Simulation summary

r²SCAN+rVV10 with HSE06 band edges run on SiSeS in P21/c, F on S's site finished: emission FWHM at 300 K for electron capture in charge state +1 = 0.63 eV